First-principles data

1. rhombohedral CdGa4P4S (R3m), point defect V(P), site 3a at 0 0 0.05: HSE06 (remark: further charges may be stable) (3+/1+) CTL above the VBM 0.32 eV, (3+/1+) CTL below the CBM 2.04 eV, (1+/0) CTL above the VBM 1.31 eV, (1+/0) CTL below the CBM 1.05 eV, (0/1−) CTL above the VBM 1.43 eV, (0/1−) CTL below the CBM 0.93 eV
2. Ga4Se3S (P63mc), -1.2% uniaxial strain along [1-100]: EV93 electron effective mass 0.49 m0
3. tetragonal CoGaAlS4 (P4_122): r2SCAN theoretical band gap Eg 1.1 eV
4. FeIr3 (I4/mmm): r2SCAN magnitude of the spin polarisation P at the Fermi energy 1 %
5. tetragonal samarium ditelluride (P4/nmm): r2SCAN+rVV10 first-neighbor distance r(Te–Te) 3.16 Å, Sm–Te nearest-neighbor distance 3.22 Å
6. NbTi2C3 (P-3m1), (10-10) surface, 5.3 Å film: HSE12 (remark: doubtful: it includes the strain energy of another functional's geometry) surface energy 4.0 J/m²
7. hexagonal CoCuSn2 (P-6m2): LDA DOS near EF (about ±0.2 eV) 0.744 states/eV per atom
8. orthorhombic EuScO3 (Pnma): r2SCAN hydrostatic pressure coefficient of the energy gap 7.0 meV/GPa, theoretical change in band gap per unit volumetric strain -1.19 eV, theoretical rate of change of the minimum vertical gap with the natural logarithm of volume -0.89 eV, relative change in magnetic moment per unit volumetric strain, (dM/M)/(dV/V) 0.16, K 170 GPa
9. beta-Mg3As2 (P-3m1), at 300 K: r2SCAN phononic part of the thermal conductivity 2.0 W/m·K, κL (isotopically pure) 2.0 W/m·K, phonon thermal conductivity for a grain size of 100 nm 1.6 W/m·K, lattice contribution to the thermal diffusivity 1.1 mm²/s, CV/V 1.81 MJ/(m³ K), mode-heat-capacity-weighted average anharmonic linewidth as a percentage of frequency 4.7
10. cubic SnTe3O8 (Ia-3), point defect Fe(Sn): r2SCAN with HSE06 band edges (remark: further charges may be stable) unpaired electron number in the q = +1 state 3, unpaired electron number in the q = -1 state 5, unpaired electron number in the q = -2 state 4, unpaired electron number in the q = -4 state 4
11. MgScS2 (R-3m): HSEsol DOS near EF (about ±0.2 eV) 0.336 states/eV per atom, average vF 5.769 10⁵ m/s
12. tetragonal SrCa3Ru4P4 (I4mm): PET-OMat-S (machine-learned potential) (remark: doubtful: the cell and its end members may not have kept one structure) mixing energy relative to SrRuP and CaRuP in the P4/nmm structure -6.551 meV atom⁻¹